BaLuPd2P2 (space group #164) | revTPSS | unit cell volume (Z = 1) 119.1 Å³
ZrSi5C2Ge4 (space group #6) | PBEsol | unit cell volume (Z = 1) 200.2 Å³
1T-SnS2 | RPBE (remark: it relaxed far from the starting structure) | unit cell volume (Z = 1) 94.80 Å³
Pd2ZrGe (space group #194) | r2SCAN | unit cell volume 136.2 Å³ | number of formula units Z 2
Ba5P4 (space group #62) | PBEsol | unit cell volume 1140 Å³ | number of atoms in the cell 36
L10 AuCu | MACE-MPA-0 (machine-learned potential) | unit cell volume (2 atoms) 30.21 Å³
B20 CoSi (space group #198) | PET-OMat-S (machine-learned potential) | unit cell volume 86.87 Å³ | number of atoms in the cell 8
half-Heusler TiNiSn | RPBE | unit cell volume 216.0 Å³ | number of formula units Z 4 | volume per atom 18.00 Å³
CsCl-type ZrZn | r2SCAN | unit cell volume (Z = 1) 36.70 Å³
Lu3Mn5O14 (space group R-3m) | r2SCAN+U | unit cell volume (hexagonal axes, 66 atoms) 690.4 Å³
FeCo3 (space group Pmmn) | MEAM (force field) | unit cell volume (16 atoms) 181.0 Å³
Pb3In4O9 (space group R32) | r2SCAN | unit cell volume (hexagonal axes) 712.6 Å³ | number of atoms in the cell 48
Ti4W5 (space group P-3m1) | MS-B86bl | unit cell volume (9 atoms) 143.3 Å³
InGaSb2 (space group P3m1) | LAK | unit cell volume 137.0 Å³ | number of formula units Z 1
Nb3S2 (space group #139) | r2SCAN+rVV10 | unit cell volume 172.4 Å³ | number of atoms in the cell 10
Zr2TaGe6 (space group #21) | r2SCAN | unit cell volume 311.5 Å³ | number of formula units Z 2 | volume per atom 17.30 Å³
InAlS3 (space group #148) | PET-OMAD-S (machine-learned potential) | unit cell volume (hexagonal axes, Z = 6) 583.0 Å³ | volume per atom 19.43 Å³
Li3Sn (space group #225) | OFR2 | unit cell volume 276.6 Å³ | number of atoms in the cell 16 | volume per atom 17.29 Å³
ZrP2 (space group P4/nmm) | r2SCAN | unit cell volume (6 atoms) 101.3 Å³
BaSrTi2O6 (space group #225) | PBEsol | unit cell volume (40 atoms) 486.5 Å³
AuGaTe2 (space group P1) | HSE06 (remark: doubtful: it relaxed to a cell whose proportions differ from the given one's by over 8%) | unit cell volume (Z = 2) 257.8 Å³
TiSn2O4 (space group #55) | r2SCAN+rVV10 | unit cell volume (Z = 4) 422.2 Å³
LaMn2Si2 (space group #139) | r2SCAN | unit cell volume (Z = 2) 184.9 Å³ | volume per atom 18.49 Å³
Hf4N (space group #221) | HSE06 | unit cell volume (Z = 1) 91.57 Å³
Mg2In3As3 (space group P4mm) | PBEsol | unit cell volume (8 atoms) 173.1 Å³
K4CuCl5 (space group #160) | MACE-MPA-0 (machine-learned potential) | unit cell volume (hexagonal axes) 1135 Å³ | number of formula units Z 3
NaCa2N (space group #164) | r2SCAN | unit cell volume 107.9 Å³ | number of atoms in the cell 4 | volume per atom 26.97 Å³
KSn2 (space group #227) | PBE | unit cell volume (Z = 8) 782.4 Å³
LiOsAl2 (space group #225) | r2SCAN | unit cell volume (Z = 4) 216.8 Å³
SrLi4Ge3 (space group #123) | r2SCAN | unit cell volume (8 atoms) 166.9 Å³ | volume per atom 20.87 Å³
AgSb2Te4 (space group #166) | optB88-vdW | unit cell volume (hexagonal axes, 21 atoms) 657.4 Å³
Na2SrSiO4 (space group I-42m) | LDA | unit cell volume 200.2 Å³ | number of atoms in the cell 16 | volume per atom 12.51 Å³